Formula  Symmetry  Functional  Remark  Result
LaCoC2 (lanthanum cobalt carbide)  Amm2  DFT (r2SCAN)  -  unit cell volume (Z = 2) 108.8 Å³
wurtzite cadmium oxide  -  DFT (r2SCAN)  -  unit cell volume (4 atoms) 65.00 Å³
Ta3Mo4  I4/mmm  EAM (force field)  -  unit cell volume (14 atoms) 231.6 Å³; volume per atom 16.54 Å³
MgZn5S5Se  P3m1  SevenNet-l3i5 (machine-learned potential)  -  unit cell volume 255.2 Å³; number of atoms in the cell 12
NbFe2Al  P4/mmm  PET-OMat-S (machine-learned potential)  -  unit cell volume (4 atoms) 52.53 Å³; volume per atom 13.13 Å³
Mg4MnO6 (magnesium manganese oxide)  R-3c  PBE+U  -  unit cell volume (hexagonal axes) 687.7 Å³; number of formula units Z 6
perovskite potassium nickel trifluoride  -  DFT (PBE)  not the ground state  unit cell volume (5 atoms) 67.40 Å³; volume per atom 13.48 Å³
intermetallic MgHf2ZrIr4  R-3m  DFT (r2SCAN)  -  unit cell volume (hexagonal axes, Z = 3) 409.4 Å³